DFT results

According to hybrid DFT (HSE06), monoclinic Rb3VBr6 (P21/c, No. 14) has a theoretical smallest direct band-gap energy Eg,dir of 2.89 eV. According to DFT (r2SCAN), Co0.55Fe0.24B0.21 metallic glass (remark: a learned potential made the glass) has a density of 8.027 g/cc, an average coordination number Z of 12.245, an average bond length of 2.419 Å and a ΔEf of 0.000 eV per atom. According to r2SCAN+rVV10 shifted to the HSE06 gap, triclinic C11H10CuN4O5 (P-1, No. 2) has a n (λ = 589 nm, E at 63° to c) of 1.50, a refractive index at 589 nm in a direction 31° from the a axis of 1.91 and a n (λ = 589 nm, E at 28° to c) of 1.98. At the r2SCAN+rVV10 shifted to the HSE06 gap level, orthorhombic BaGdAgSeS2 (Cmcm, No. 63) shows a theoretical energy difference ΔE (absorption onset minus band gap) of 0.64 eV, a direct absorption edge (α = 10 μm⁻¹) of 3.53 eV, an absorption coefficient at 589 nm from direct transitions of 0.00 per μm and a photovoltaic efficiency limit of a 0.5 μm film from direct optical transitions of 6.4 %. According to PBEsol+DMFT, orthorhombic Cr2Ir (Cmcm, No. 63) has a long-time d-shell moment in the paramagnet (maximum over sites) of 0.496 μB, a maximum instantaneous local moment of a d shell of 2.119 μB and a QP mass enhancement of 1.395. At the hybrid DFT (HSE06) level, AgInS2 (110) on top of AlInP2 (112) [zincblende (110)], fit 2 (remark: not checked against measurements) shows a band offset VBM(AgInS2) − VBM(AlInP2) of -0.32 eV and a band offset CBM(AgInS2) − CBM(AlInP2) of -1.05 eV. At the DFT (r2SCAN) level, cubic SrSnF6 (Fm-3m, No. 225) (remark: has imaginary modes) shows a static k value of 4. According to DFT (r2SCAN), a neutral Ga vacancy in chalcopyrite silver gallium disulfide (gallium-rich environment) has a defect formation energy (no ionic relaxation) of 5.37 eV and a change in total magnetization of 1 μB. According to r2SCAN+SOC, orthorhombic ordered Cd0.6Zn0.4S0.2Te0.8 (Imm2, No. 44) has a theoretical direct band gap of 0.918 eV. According to DFT (r2SCAN), orthorhombic Sr7Ge3N2 (Cmmm, No. 65) has a R at λ = 450 nm of 36 %, a R at λ = 550 nm of 37 %, a R at λ = 633 nm of 37 % and a R at λ = 650 nm of 38 %. At the hybrid DFT (HSE06) level, rhombohedral NaYTeS (R3m, No. 160) shows a theoretical smallest direct band-gap energy Eg,dir of 2.92 eV, a theoretical Eg (with SOC) of 1.60 eV and a theoretical minimum vertical band gap in the presence of SOC of 2.82 eV. At the r2SCAN + SOC level, holes in K2SiO2(NH2)2 (P21/c) (remark: The holes are so heavy that they may hop rather than move in bands, which the calculation assumes) shows a thermoelectric power at 600 K and a carrier density of 1e+18 cm⁻³ of 834 μV/K, a thermoelectric power at 600 K and a carrier density of 1e+19 cm⁻³ of 636 μV/K, a thermoelectric power at 600 K and a carrier density of 1e+20 cm⁻³ of 438 μV/K and a thermoelectric power at 600 K and a carrier density of 1e+21 cm⁻³ of 238 μV/K. At the r2SCAN+rVV10 level, triclinic C36H36N2Si2 (P-1, No. 2) shows a second-order elastic constant C45 of -2.3 GPa, a second-order elastic constant C46 of 4.0 GPa and a second-order elastic constant C56 of 0.0 GPa. At the DFT (r2SCAN) level, hexagonal Ti3Rh2In3 (P-62m, No. 189) shows a heat of formation of -0.6 eV per atom. According to r2SCAN+rVV10, the (111) surface of LuPd3 (Pm-3m) has a surface energy of 1.9 J/m2. At the r2SCAN+rVV10 level, cubic Y6ScSe8 (Fm-3m, No. 225) shows a shear modulus of elasticity of 44.6 GPa, a modulus of elasticity of 112 GPa, a Poisson's ratio (μ) of 0.26, a density of 5.43 g/cc, a bulk modulus of elasticity of 76.2 GPa and a universal anisotropy index A^U of 1.6. At the DFT (r2SCAN) level, rhombohedral PdPt2Au (R-3m, No. 166) shows a size of the spin moment per palladium atom with spin-orbit interaction included of 0.21 μB, a size of the spin moment per platinum atom with spin-orbit interaction included of 0.09 μB and a total ms (with SOC) of 0.38 μB per formula unit. According to DFT (r2SCAN), LaNiIrSn2 (P4/nmm) has a spectral position of the reflectivity minimum of 430 nm and a reflectivity at the dip wavelength of 40 %. According to DFT (r2SCAN), Ca2PtCu3Sn4 (P-4m2) has an ε2 at 0.5 eV excluding the intraband (Drude) term of 63, an ε2 at 0.75 eV excluding the intraband (Drude) term of 45, an ε2 at 1 eV excluding the intraband (Drude) term of 24, an ε2 at 1.25 eV excluding the intraband (Drude) term of 28, an ε2 at 1.5 eV excluding the intraband (Drude) term of 19 and an ε2 at 2 eV excluding the intraband (Drude) term of 9.2. According to DFT (r2SCAN), RuGe (Pnma) has a Vzz(Ru) of 5.78 ×10²¹ V/m², a η of the EFG at Ru of 0.49, an unsigned quadrupole coupling constant (QCC) of Ru of 64.3 MHz, a highest ν_NQR(Ru) of 18.5 MHz, a Vzz(Ge) of -9.50 ×10²¹ V/m² and a η of the EFG at Ge of 0.73. At the DFT (r2SCAN) level, orthorhombic PrCd3O5 (Cmcm, No. 63) (remark: 4f levels left out) shows a theoretical band gap of 0.0 eV. At the r2SCAN with HSE06 band edges level, substitutional Zr on the Y site in cubic Y3Cu3Sb4 (I-43d, No. 220) (in the growth environment that most promotes this defect) shows a defect formation energy at the valence band maximum (q = +1) of 0.29 eV and a defect formation energy at the valence band maximum (q = 0) of 0.91 eV. At the DFT (r2SCAN) level, Sc2MgPd4Ga (P4/mmm) shows a real part of the dielectric function at 633 nm of -2.8 and an absorptive part ε2 of the complex permittivity for 633 nm light of 6.5. At the DFT (r2SCAN) level, cubic HfZr6Zn (Pm-3, No. 200) shows a N(EF) of 1.37 per eV per atom. According to r2SCAN+rVV10, trigonal Cs3Ag2CdCl9 (P-3m1, No. 164) has a bare intraband plasma frequency ħω_p of 1.65 eV, a smallest principal Drude plasma energy ħω_p of 1.41 eV, an energy of the lowest-lying plasmon of 1.76 eV, a transparency bandwidth above the plasmon resonance of 3.47 eV, a fraction of incident sunlight absorbed by an opaque specimen of 70 % and a light transmittance τv of a 10 nm layer of 93 %. According to DFT (r2SCAN), tetragonal YbZnGaAl2 (I4mm, No. 107) has a Vzz(Zn) of -1.65 ×10²¹ V/m², a η of the EFG at Zn of 0.00, an unsigned quadrupole coupling constant (QCC) of Zn of 4.87 MHz, a highest ν_NQR(Zn) of 1.46 MHz, a Vzz(Ga) of -2.20 ×10²¹ V/m² and a η of the EFG at Ga of 0.00. According to DFT (r2SCAN), trigonal Mg3RhAg2 (P-3m1, No. 164) has a mean Bader basin volume V_Bader of Mg of 5.8 Å^3, a mean Bader basin volume V_Bader of Rh of 29.2 Å^3 and a mean Bader basin volume V_Bader of Ag of 26.9 Å^3. At the DFT (r2SCAN) level, cubic ordered Mg0.75Zn0.25O (Pm-3m, No. 221) (remark: without LO-TO splitting) shows a highest-frequency Γ mode without LO–TO splitting of 534 cm^-1. According to DFT (r2SCAN), rhombohedral LaNb2Co9 (R-3m, No. 166) has a mean Bader charge on lanthanum atoms of 1.30 e, a mean Bader charge on niobium atoms of 0.93 e and a mean Bader charge on cobalt atoms of -0.35 e. At the DFT (r2SCAN) level, substitutional Si on the Ga site in tetragonal AuCu2GaTe4 (I-42m, No. 121) (1 out of 4) shows a ΔE_sub of 0.7 eV. At the r2SCAN+U level, monoclinic Ag2CuF6 (P21/c, No. 14) shows a total magnetic moment per atom of 0.0 Bohr magnetons per atom. At the r2SCAN+U+rVV10 level, monoclinic CeMnCl6 (C2/m, No. 12) shows an average manganese spin moment with its induced spin polarisation included of 5 μB.